formula; symmetry; case; method; remark; result
Sc2BaTe4; Pnma, No. 62; Sc-site Zr, growth environment most conducive to this defect, lattice site 4c (0.08, 0.25, 0.9); r2SCAN+rVV10 with HSE06 band edges; -; "energy of formation for net charge +1 with the electron chemical potential at the VBM -0.51 eV; energy of formation for net charge 0 with the electron chemical potential at the VBM 0.31 eV; energy of formation for net charge -1 with the electron chemical potential at the VBM 1.85 eV"
Bi2DyO4I; P4/mmm, No. 123; Bi-site Pb, at the chemical potential limit most favorable to the defect; r2SCAN with HSE06 band edges; -; "energy of formation for net charge 0 with the electron chemical potential at the VBM 0.94 eV; energy of formation for net charge -1 with the electron chemical potential at the VBM 1.34 eV"
AgInP2Se6; P-31c; Br on Se's site, in the growth that favours it most; r2SCAN+rVV10 with HSE06 band edges; -; "energy of formation for net charge +1 with the electron chemical potential at the VBM 0.45 eV; energy of formation for net charge 0 with the electron chemical potential at the VBM 1.33 eV; energy of formation for net charge -1 with the electron chemical potential at the VBM 2.31 eV"
Al2O3; Pbcn; Dy on Al's site, in the growth that favours it most; r2SCAN with HSE06 band edges; -; energy of formation for net charge 0 with the electron chemical potential at the VBM 3.01 eV
α-GeTe; R3m, No. 160; Ge-site Sn, at the chemical potential limit most favorable to the defect; r2SCAN+rVV10 with HSE06 band edges; -; "energy of formation for net charge 0 with the electron chemical potential at the VBM 0.22 eV; energy of formation for net charge -1 with the electron chemical potential at the VBM 1.25 eV; energy of formation for net charge -2 with the electron chemical potential at the VBM 2.09 eV"
Ca6GaN5; P63/mcm; Ca on Ga's site, in the growth that favours it most; r2SCAN with HSE06 band edges; -; "energy of formation for net charge +2 with the electron chemical potential at the VBM 1.71 eV; energy of formation for net charge +1 with the electron chemical potential at the VBM 2.91 eV; energy of formation for net charge 0 with the electron chemical potential at the VBM 3.31 eV; energy of formation for net charge -1 with the electron chemical potential at the VBM 4.13 eV"
half-Heusler PtTiGe; F-43m, No. 216; missing Pt atom, at the chemical potential limit most favorable to the defect; r2SCAN with HSE06 band edges; further charges may be stable; energy of formation for net charge 0 with the electron chemical potential at the VBM 1.82 eV
ceria (CeO2); -; Fe interstitial, at the chemical potential limit most favorable to the defect; r2SCAN with HSE06 band edges; further charges may be stable; "energy of formation for net charge +4 with the electron chemical potential at the VBM -5.16 eV; energy of formation for net charge +3 with the electron chemical potential at the VBM -4.25 eV; energy of formation for net charge +2 with the electron chemical potential at the VBM -2.82 eV"
Zn4SeS3; P-43m; Zn vacancy, in the growth that favours it most; r2SCAN with HSE06 band edges; further charges may be stable; energy of formation for net charge -2 with the electron chemical potential at the VBM 4.31 eV
CaFe2O4-type Y2SrO4; -; missing Y atom, growth environment most conducive to this defect, lattice site 4c (0.08, 0.25, 0.39); r2SCAN with HSE06 band edges; further charges may be stable; "energy of formation for net charge +1 with the electron chemical potential at the VBM 4.23 eV; energy of formation for net charge -1 with the electron chemical potential at the VBM 6.25 eV; energy of formation for net charge -2 with the electron chemical potential at the VBM 6.80 eV; energy of formation for net charge -3 with the electron chemical potential at the VBM 8.70 eV"
Ba4SeS3; Cmmm, No. 65; native Se interstitial, at the chemical potential limit most favorable to the defect; r2SCAN+rVV10 with HSE06 band edges; -; "energy of formation for net charge +2 with the electron chemical potential at the VBM 0.29 eV; energy of formation for net charge 0 with the electron chemical potential at the VBM 1.66 eV; energy of formation for net charge -1 with the electron chemical potential at the VBM 4.60 eV"
Cd3SiO5; P4/nmm, No. 129; Cd-site Dy, 4d site at (0, 0, 0), at the chemical potential limit giving the lowest defect formation energy; r2SCAN with HSE06 band edges; further charges may be stable; "energy of formation for net charge +1 with the electron chemical potential at the VBM -2.19 eV; energy of formation for net charge 0 with the electron chemical potential at the VBM 0.31 eV"
M'-TaYO4; P2/c, No. 13; O-site N, 4g site at (0.27, 0.44, 0.99), under growth conditions most favorable to the defect; r2SCAN with HSE06 band edges; further charges may be stable; "energy of formation for net charge +3 with the electron chemical potential at the VBM -2.77 eV; energy of formation for net charge +2 with the electron chemical potential at the VBM -1.14 eV; energy of formation for net charge +1 with the electron chemical potential at the VBM 0.56 eV; energy of formation for net charge 0 with the electron chemical potential at the VBM 2.30 eV; energy of formation for net charge -1 with the electron chemical potential at the VBM 4.23 eV"
Lu2BaO4; Pnma, No. 62; O-site F, growth environment most conducive to this defect, lattice site 4c (0.39, 0.25, 0.52); r2SCAN with HSE06 band edges; further charges may be stable; "energy of formation for net charge +1 with the electron chemical potential at the VBM -3.20 eV; energy of formation for net charge 0 with the electron chemical potential at the VBM 1.47 eV"
Sc2Te3; Fddd, No. 70; Te-site F, at (0.38, 0.12, 0.12), Wyckoff 16e, for the growth condition that minimizes the defect's E_f; r2SCAN+rVV10 with HSE06 band edges; -; "energy of formation for net charge +1 with the electron chemical potential at the VBM 0.91 eV; energy of formation for net charge 0 with the electron chemical potential at the VBM 1.50 eV"
HoLi3Sb2; P-3m1, No. 164; Li-site Fe, 2d site at (1/3, 2/3, 0.15), at the chemical potential limit minimizing the defect formation energy; r2SCAN with HSE06 band edges; further charges may be stable; "energy of formation for net charge +2 with the electron chemical potential at the VBM 1.69 eV; energy of formation for net charge +1 with the electron chemical potential at the VBM 1.21 eV; energy of formation for net charge 0 with the electron chemical potential at the VBM 0.96 eV"